First-principles data

* CaIr$_2$Ge$_2$ [I4/mmm]: MACE-MPA-0 (machine-learned potential) unit cell volume (10 atoms) 183.1 Å³, volume per atom 18.31 Å³
* TiMoN$_2$ [P4/mmm]: RPBE cell volume V 40.37 Å³, number of formula units Z 1
* Ta$_2$RuRh [Fm$\bar{3}$m]: PBEsol unit cell volume 250.1 Å³, number of atoms in the cell 16
* ZnSO4 [Cmcm]: r2SCAN+U unit cell volume 266.2 Å³, number of formula units Z 4
* YPd [Cmcm]: PET-OMAD-S (machine-learned potential) conventional cell volume (Z = 4) 172.4 Å³
* CsCuClBr [Cmcm]: r2SCAN+D4 unit-cell volume 478.7 Å³, number of formula units Z 4
* Y2In2Se [R-3m]: TM unit-cell volume (hexagonal axes, Z = 3) 376.3 Å³
* HgSnS [P2$_1$/m]: WC unit cell volume 148.4 Å³, number of atoms in the cell 6
* Y$_6$SnGe$_2$Te$_3$ [C2/m]: r2SCAN+rVV10 volume of the conventional unit cell (24 atoms) 677.5 Å³, volume per atom 28.23 Å³
* Zr$_2$PdZn$_2$ [P4/mbm]: r²SCAN conventional cell volume 176.9 Å³, number of formula units Z 2
* CdPt3 [Pm-3m]: PBEsol volume of the conventional unit cell (4 atoms) 63.09 Å³
* TiSn$_2$O$_6$ [Cm]: r²SCAN unit cell volume (Z = 2) 221.6 Å³